compound, space group, method, d(log moment)/d(log volume), incompressibility K [GPa], experimental value
Pd₂RhCr, "P4/mmm, No. 123", DFT-r2SCAN, 0.69, 189, -
CoMn₈, "I4/mmm, No. 139", DFT-r2SCAN, 0.63, 87.6, -
Ir₂NiFe₃, "Cmmm, No. 65", DFT-r2SCAN, 0.67, 225, -
CoYC, "P4₂/mmc, No. 131", DFT-r2SCAN, 1.25, 134, -
IrRu₄Co, "Amm2, No. 38", DFT-r2SCAN, 2.47, 314, -
Co₃CrHf₂, "R3̄m, No. 166", DFT-r2SCAN, 2.53, 141, -
La2CoAuN, P4/mmm, DFT-r2SCAN, 1.16, 100, -
MnNb₂Si₃, "P6₃/mmc, No. 194", DFT-r2SCAN, 4.59, 210, -
AgPd₈Ni₂, "C2/m, No. 12", DFT-r2SCAN, 0.33, 168, -
Ga₂InTi₉, "P4/mmm, No. 123", DFT-r2SCAN, 4.90, 109, -
Zn₃Sc₂Si, "Fmmm, No. 69", DFT-r2SCAN, 0.27, 92.1, -
SrSc₃B₄O₁₂, "R32, No. 155", DFT-r2SCAN, 0.22, 131, -
Ti₂MnO₄, "I4₁/a, No. 88", r2SCAN+U, 0.20, 163, -
Co₅Ti₆, "Cmmm, No. 65", DFT-r2SCAN, 3.18, 142, -
fcc Fe, "Fm3̄m, No. 225", DFT-r2SCAN, 0.42, 173, "bulk modulus = 127 GPa (fcc, zero-pressure term of linear pressure fit, synchrotron X-ray diffraction)"
GaRh₂Ce₂, "P1̄, No. 2", DFT-r2SCAN, 9.78, 85.8, -
CoFeSi₂, "Cm, No. 8", DFT-r2SCAN, 3.60, 232, -
Fe₃Sr₈N₈, "C2/m, No. 12", DFT-r2SCAN, 0.29, 64.9, -
Pt₅Pd₅Fe₂, "C2/m, No. 12", DFT-r2SCAN, 0.51, 216, -
RuCoCr, "P2₁/m, No. 11", DFT-r2SCAN, 2.59, 166, -
marcasite CoS₂, -, DFT-r2SCAN, 0.82, 118, "CoS2 (cattierite, Pa-3): bulk modulus = 118.3 GPa (single crystal, isothermal, linear P-V fit to 3.6 GPa, static compression)"
PdCrZr₂, "P4/mmm, No. 123", DFT-r2SCAN, 2.93, 117, -
MnCr₅Si₂, "P4̄m2, No. 115", DFT-r2SCAN, 6.33, 132, -
V₅MnMgO₁₂, "P1, No. 1", r2SCAN+U, 0.03, 81.3, -